Calculated properties

formula & space group & method & result \\
\hline
BBiCaS$_{4}$ & C2/m & r2SCAN+rVV10 shifted to the HSE06 gap & n(0) 2.53; electronic part of the relative permittivity (ε$_{el}$) 6.41; refractive index at a wavelength of 589 nm 2.73; Δn (long-wavelength limit) 0.379; birefringence at a wavelength of 589 nm 0.530; energy at which direct absorption first reaches 1 per micrometre 3.04 eV \\
FeTeZr & F$\bar{4}$3m & r2SCAN shifted to the HSE06 gap & n(0) 4.00; electronic part of the relative permittivity (ε$_{el}$) 16.0; refractive index at a wavelength of 589 nm 4.86; energy at which direct absorption first reaches 1 per micrometre 2.58 eV; theoretical E$_{onset}$ − E$_{g}$ 0.80 eV; energy at which direct absorption first reaches 10 per micrometre 2.63 eV \\
CrInNa$_{2}$O$_{4}$ & P2/m & r2SCAN+U shifted to the HSE06 gap & n(0) 1.90; electronic part of the relative permittivity (ε$_{el}$) 3.61; refractive index at a wavelength of 589 nm 1.94; Δn (long-wavelength limit) 0.116; birefringence at a wavelength of 589 nm 0.129; Abbe number V$_{d}$ 31 \\
SnHSe2 & Pm & r2SCAN+rVV10 shifted to the HSE06 gap & n(0) 2.93; electronic part of the relative permittivity (ε$_{el}$) 8.59; refractive index at a wavelength of 589 nm 2.78; Δn (long-wavelength limit) 0.373; birefringence at a wavelength of 589 nm 0.355; energy at which direct absorption first reaches 1 per micrometre 0.94 eV \\
KPuO(AsO4) & C2/c & r2SCAN shifted to the HSE06 gap & n(0) 1.84; electronic part of the relative permittivity (ε$_{el}$) 3.38; refractive index at a wavelength of 589 nm 1.90; Δn (long-wavelength limit) 0.306; birefringence at a wavelength of 589 nm 0.410; Abbe number V$_{d}$ 13 \\
AuCs$_{2}$CuF$_{8}$ & Immm & r2SCAN shifted to the HSE06 gap & n(0) 1.63; electronic part of the relative permittivity (ε$_{el}$) 2.65; refractive index at a wavelength of 589 nm 1.66; Δn (long-wavelength limit) 0.230; birefringence at a wavelength of 589 nm 0.261; Abbe number V$_{d}$ 29 \\
Mg$_{4}$MnSe$_{5}$ & C2/m & r2SCAN shifted to the HSE06 gap & n(0) 2.48; electronic part of the relative permittivity (ε$_{el}$) 6.15; refractive index at a wavelength of 589 nm 2.62; Δn (long-wavelength limit) 0.002; birefringence at a wavelength of 589 nm 0.004; energy at which direct absorption first reaches 1 per micrometre 3.12 eV \\
LaPa3N6 & P21/m & r2SCAN shifted to the HSE06 gap & n(0) 2.94; electronic part of the relative permittivity (ε$_{el}$) 8.65; refractive index at a wavelength of 589 nm 3.29; Δn (long-wavelength limit) 0.096; birefringence at a wavelength of 589 nm 0.152; energy at which direct absorption first reaches 1 per micrometre 2.15 eV \\
C$_{11}$H$_{15}$ClN$_{2}$O$_{3}$S & P$\bar{1}$ & r2SCAN+rVV10 shifted to the HSE06 gap & n(0) 1.73; electronic part of the relative permittivity (ε$_{el}$) 2.98; refractive index at a wavelength of 589 nm 1.76; Δn (long-wavelength limit) 0.248; birefringence at a wavelength of 589 nm 0.297; Abbe number V$_{d}$ 25 \\
O$_{12}$P$_{3}$SbTi & R3c & r2SCAN shifted to the HSE06 gap & n(0) 1.71; electronic part of the relative permittivity (ε$_{el}$) 2.92; refractive index at a wavelength of 589 nm 1.74; Δn (long-wavelength limit) 0.012; birefringence at a wavelength of 589 nm 0.014; Abbe number V$_{d}$ 29 \\
PdPt$_{3}$S$_{8}$ & R$\bar{3}$m & r2SCAN+rVV10 shifted to the HSE06 gap & n(0) 3.54; electronic part of the relative permittivity (ε$_{el}$) 12.5; refractive index at a wavelength of 589 nm 4.32; Δn (long-wavelength limit) 0.599; birefringence at a wavelength of 589 nm 1.227; energy at which direct absorption first reaches 1 per micrometre 1.27 eV \\
Bi$_{2}$Ca$_{2}$SSr$_{2}$ & I4/mmm & r2SCAN shifted to the HSE06 gap + SOC & n(0) 3.20; electronic part of the relative permittivity (ε$_{el}$) 10.3; refractive index at a wavelength of 589 nm 3.59; Δn (long-wavelength limit) 0.192; birefringence at a wavelength of 589 nm 0.164; energy at which direct absorption first reaches 1 per micrometre 0.90 eV \\
CoO$_{8}$P$_{2}$W & P2$_{1}$/m & r2SCAN+U shifted to the HSE06 gap & n(0) 1.87; electronic part of the relative permittivity (ε$_{el}$) 3.48; refractive index at a wavelength of 589 nm 1.92; Δn (long-wavelength limit) 0.061; birefringence at a wavelength of 589 nm 0.101; energy at which direct absorption first reaches 1 per micrometre 2.70 eV \\
BaTe2 & C2/c & r2SCAN+rVV10 shifted to the HSE06 gap & n(0) 3.42; electronic part of the relative permittivity (ε$_{el}$) 11.7; Δn (long-wavelength limit) 2.240; birefringence at a wavelength of 589 nm 0.595; energy at which direct absorption first reaches 1 per micrometre 1.21 eV; theoretical E$_{onset}$ − E$_{g}$ 0.23 eV \\
C15H17N3O4 & P-1 & r2SCAN+rVV10 shifted to the HSE06 gap & n(0) 1.77; electronic part of the relative permittivity (ε$_{el}$) 3.12; refractive index at a wavelength of 589 nm 1.83; Δn (long-wavelength limit) 0.491; birefringence at a wavelength of 589 nm 0.586; Abbe number V$_{d}$ 15 \\
Cl$_{6}$GeMnTl$_{2}$ & R$\bar{3}$ & r2SCAN+U+rVV10 shifted to the HSE06 gap & n(0) 2.11; electronic part of the relative permittivity (ε$_{el}$) 4.44; refractive index at a wavelength of 589 nm 2.19; Δn (long-wavelength limit) 0.032; birefringence at a wavelength of 589 nm 0.035; Abbe number V$_{d}$ 18 \\
Ba$_{2}$Gd$_{2}$O$_{13}$Si$_{4}$ & C2/c & r2SCAN shifted to the HSE06 gap & n(0) 1.73; electronic part of the relative permittivity (ε$_{el}$) 2.98; refractive index at a wavelength of 589 nm 1.74; Δn (long-wavelength limit) 0.022; birefringence at a wavelength of 589 nm 0.023; Abbe number V$_{d}$ 69 \\
C$_{14}$H$_{12}$O$_{3}$ & P$\bar{1}$ & r2SCAN+rVV10 shifted to the HSE06 gap & n(0) 1.75; electronic part of the relative permittivity (ε$_{el}$) 3.07; refractive index at a wavelength of 589 nm 1.80; Δn (long-wavelength limit) 0.246; birefringence at a wavelength of 589 nm 0.276; Abbe number V$_{d}$ 21 \\
K3YF6 & P21/c & r2SCAN shifted to the HSE06 gap & n(0) 1.40; electronic part of the relative permittivity (ε$_{el}$) 1.95; refractive index at a wavelength of 589 nm 1.40; Δn (long-wavelength limit) 0.005; birefringence at a wavelength of 589 nm 0.005; Abbe number V$_{d}$ 99 \\
K3Bi3TiS8 & R-3m & r2SCAN+rVV10 shifted to the HSE06 gap & n(0) 2.82; electronic part of the relative permittivity (ε$_{el}$) 7.97; refractive index at a wavelength of 589 nm 4.20; Δn (long-wavelength limit) 0.598; birefringence at a wavelength of 589 nm 2.342; energy at which direct absorption first reaches 1 per micrometre 2.02 eV \\
K2Sc2SnO6 & C2/m & r2SCAN shifted to the HSE06 gap & n(0) 1.80; electronic part of the relative permittivity (ε$_{el}$) 3.25; refractive index at a wavelength of 589 nm 1.83; Δn (long-wavelength limit) 0.112; birefringence at a wavelength of 589 nm 0.122; Abbe number V$_{d}$ 39 \\
Cs$_{3}$Dy$_{2}$PmTe$_{6}$ & C2/m & r2SCAN+rVV10 shifted to the HSE06 gap & n(0) 2.48; electronic part of the relative permittivity (ε$_{el}$) 6.14; refractive index at a wavelength of 589 nm 2.78; Δn (long-wavelength limit) 0.118; birefringence at a wavelength of 589 nm 0.225; energy at which direct absorption first reaches 1 per micrometre 2.74 eV \\
S$_{3}$Th & Cmcm & r2SCAN+rVV10 shifted to the HSE06 gap & n(0) 2.39; electronic part of the relative permittivity (ε$_{el}$) 5.72; refractive index at a wavelength of 589 nm 2.51; Δn (long-wavelength limit) 0.224; birefringence at a wavelength of 589 nm 0.249; energy at which direct absorption first reaches 1 per micrometre 3.23 eV \\
C$_{9}$H$_{24}$Cl$_{2}$N$_{2}$O & P$\bar{1}$ & r2SCAN+rVV10 shifted to the HSE06 gap & n(0) 1.57; electronic part of the relative permittivity (ε$_{el}$) 2.48; refractive index at a wavelength of 589 nm 1.59; Δn (long-wavelength limit) 0.012; birefringence at a wavelength of 589 nm 0.013; Abbe number V$_{d}$ 62 \\
RbAlVF6 & Imma & r2SCAN+U shifted to the HSE06 gap & n(0) 1.43; electronic part of the relative permittivity (ε$_{el}$) 2.06; refractive index at a wavelength of 589 nm 1.44; Δn (long-wavelength limit) 0.012; birefringence at a wavelength of 589 nm 0.014; Abbe number V$_{d}$ 88 \\
AcLaO$_{2}$Se & I4mm & r2SCAN shifted to the HSE06 gap & n(0) 2.28; electronic part of the relative permittivity (ε$_{el}$) 5.19; refractive index at a wavelength of 589 nm 2.38; Δn (long-wavelength limit) 0.085; birefringence at a wavelength of 589 nm 0.113; Abbe number V$_{d}$ 17 \\
C$_{13}$H$_{12}$O$_{2}$ & P$\bar{1}$ & r2SCAN+rVV10 shifted to the HSE06 gap & n(0) 1.93; electronic part of the relative permittivity (ε$_{el}$) 3.73; refractive index at a wavelength of 589 nm 2.11; Δn (long-wavelength limit) 0.770; birefringence at a wavelength of 589 nm 1.120; energy at which direct absorption first reaches 1 per micrometre 2.71 eV \\
PuS$_{3}$Tl$_{2}$ & P2$_{1}$/m & r2SCAN+rVV10 shifted to the HSE06 gap & n(0) 3.03; electronic part of the relative permittivity (ε$_{el}$) 9.16; refractive index at a wavelength of 589 nm 3.24; Δn (long-wavelength limit) 0.276; birefringence at a wavelength of 589 nm 0.752; energy at which direct absorption first reaches 1 per micrometre 1.09 eV \\
CuTe$_{2}$Y & P2/m & r2SCAN+rVV10 shifted to the HSE06 gap & n(0) 3.26; electronic part of the relative permittivity (ε$_{el}$) 10.6; refractive index at a wavelength of 589 nm 4.41; Δn (long-wavelength limit) 0.074; birefringence at a wavelength of 589 nm 0.397; energy at which direct absorption first reaches 1 per micrometre 1.32 eV \\
Dy$_{3}$ErS$_{8}$Tl$_{4}$ & R$\bar{3}$m & r2SCAN+rVV10 shifted to the HSE06 gap & n(0) 2.58; electronic part of the relative permittivity (ε$_{el}$) 6.68; refractive index at a wavelength of 589 nm 2.76; Δn (long-wavelength limit) 0.081; birefringence at a wavelength of 589 nm 0.101; energy at which direct absorption first reaches 1 per micrometre 3.27 eV \\
CrCs$_{2}$Cu$_{2}$S$_{4}$ & P4$_{2}$/mcm & r2SCAN shifted to the HSE06 gap & n(0) 2.42; electronic part of the relative permittivity (ε$_{el}$) 5.88; refractive index at a wavelength of 589 nm 2.41; Δn (long-wavelength limit) 0.331; birefringence at a wavelength of 589 nm 0.092; energy at which direct absorption first reaches 1 per micrometre 1.82 eV \\
BaNiRu2O8 & C2/m & r2SCAN+U shifted to the HSE06 gap & n(0) 2.19; electronic part of the relative permittivity (ε$_{el}$) 4.81; refractive index at a wavelength of 589 nm 2.36; Δn (long-wavelength limit) 0.120; birefringence at a wavelength of 589 nm 0.167; energy at which direct absorption first reaches 1 per micrometre 2.48 eV \\